When MnGe$_{2}$O$_{6}$ in P4$_{2}$/mnm (at T = 300 K) is calculated with r2SCAN+U, the a-axis lattice thermal conductivity of a single 100 nm grain is 18 W/mK, the phonon thermal conductivity in the b direction inside one 100 nm grain is 18 W/mK and the lattice thermal conductivity along the c axis within a single 100 nm grain is 22 W/mK.